With PBEsol+DMFT, we obtain for ordered Zr0.5Ti0.5Ir3 in Fm-3m a Sommerfeld coefficient γ of 6.392 mJ/(mol K²).

Calculations on Sc4Pt3Zn in R-3m with r2SCAN meta-GGA yield an E above hull of 8 meV atom⁻¹, a cohesive energy Ec of 5.43 eV/atom, an electronic density of states at the Fermi level N(EF) of 0.60 per eV per atom, an unenhanced Sommerfeld coefficient γ of 11.36 mJ/(mol K²), a D_calc of 9.65 g cm⁻³ and a SOC-corrected formation energy of -1.087 eV/atom.